Simulation summary

tetragonal calcium indium antimonide (CaIn2Sb) (#123) by optPBE-vdW => conventional cell volume (4 atoms) 113.6 Å³, volume per atom 28.41 Å³
trigonal magnesium titanium nitride (MgTi2N3) (#164) by r2SCAN => conventional cell volume (Z = 1) 57.90 Å³, volume per atom 9.650 Å³
orthorhombic lanthanum manganese indium sulfide (LaMnInS3) (#62) by r2SCAN => conventional cell volume (Z = 4) 591.1 Å³
B27 TiSi by r2SCAN => conventional cell volume (8 atoms) 117.9 Å³
hexagonal Ag5Al intermetallic (#189) by EAM (force field) => conventional cell volume 102.6 Å³, number of atoms in the cell 6
CdZnGeO4 (Imma) by PET-OMat-S (machine-learned potential) => conventional cell volume (Z = 4) 342.1 Å³
Ba2Au6Tl3In3 (Pm) by r2SCAN+D3(BJ)-ATM => conventional cell volume 350.2 Å³, number of formula units Z 1
Cd2SeTe (P-4m2) by SevenNet-l3i5 (machine-learned potential) => conventional cell volume 132.2 Å³, number of formula units Z 1, volume per atom 33.05 Å³
tetragonal TiCrAl4Ga2 intermetallic (#123) by PBEsol => conventional cell volume 118.7 Å³, number of formula units Z 1
tetragonal Y4AgZn intermetallic (#123) by PBEsol => conventional cell volume (6 atoms) 153.0 Å³, volume per atom 25.49 Å³
CdS (R3m) by PET-OMat-S (machine-learned potential) => conventional cell volume (hexagonal axes, Z = 9) 471.0 Å³
monoclinic rubidium indium aluminum telluride (RbInAl2Te5) (#8) by r2SCAN+rVV10 => conventional cell volume (18 atoms) 646.0 Å³
B6O (R-3m) by MS2 => conventional cell volume (hexagonal axes) 304.9 Å³, number of formula units Z 6
monoclinic thallium tungsten selenide (Tl2WSe4) (#5) by r2SCAN => conventional cell volume (Z = 8) 1609 Å³, volume per atom 28.73 Å³
PuRu2Si2 (I4/mmm) by PBE => conventional cell volume (10 atoms) 169.0 Å³, volume per atom 16.90 Å³
Sc2Pt3CuSi4 (P-4m2) by r2SCAN => conventional cell volume 158.7 Å³, number of formula units Z 1